Calculated properties

compound	space group	theory	result
Tb2OS2	P21/c	r2SCAN shifted to the HSE06 gap	n∞ 2.37; high-frequency dielectric constant 5.63; RI at 589 nm 2.47; Δn(λ → ∞) 0.069; double refraction for 589 nm light 0.080; νd 18
Cu3Ga3SiSe8	P-4, no. 81	r2SCAN shifted to the HSE06 gap	n∞ 2.74; high-frequency dielectric constant 7.48; RI at 589 nm 3.14; Δn(λ → ∞) 0.022; double refraction for 589 nm light 0.044; optical absorption edge at 1 μm⁻¹ (direct transitions only) 2.02 eV
Rb2SrBe2H8	R-3m	r2SCAN+rVV10 shifted to the HSE06 gap	n∞ 1.74; high-frequency dielectric constant 3.03; RI at 589 nm 1.78; Δn(λ → ∞) 0.019; double refraction for 589 nm light 0.024; νd 29
barium tin sulfide Ba3Sn2S7	P21/c, no. 14	r2SCAN+rVV10 shifted to the HSE06 gap	n∞ 2.24; high-frequency dielectric constant 5.03; RI at 589 nm 2.35; Δn(λ → ∞) 0.043; double refraction for 589 nm light 0.048; νd 15
C8H8N2Na2O14U	P-1, no. 2	r2SCAN+U shifted to the HSE06 gap	n∞ 1.73; high-frequency dielectric constant 2.99; RI at 589 nm 1.77; Δn(λ → ∞) 0.258; double refraction for 589 nm light 0.296; νd 23
lithium thallium lead fluoride LiTlPbF4	P21/m, no. 11	r2SCAN shifted to the HSE06 gap	n∞ 1.78; high-frequency dielectric constant 3.16; RI at 589 nm 1.81; Δn(λ → ∞) 0.037; double refraction for 589 nm light 0.046; νd 29
thallium mercury fluoride Tl2HgF4	Cmmm, no. 65	r2SCAN shifted to the HSE06 gap	n∞ 1.78; high-frequency dielectric constant 3.17; RI at 589 nm 1.84; Δn(λ → ∞) 0.068; double refraction for 589 nm light 0.082; νd 19
C2H4N12	P21/c, no. 14	r2SCAN+rVV10 shifted to the HSE06 gap	n∞ 1.86; high-frequency dielectric constant 3.48; RI at 589 nm 1.98; Δn(λ → ∞) 0.321; double refraction for 589 nm light 0.445; νd 7.5